First-principles data

tetragonal Mg4Y5Zn(110) surface [P4/mmm], film 10.3 angstroms in thickness; HSE12 (remark: doubtful: it includes the strain energy of another functional's geometry); E_surf 1.09 J/m2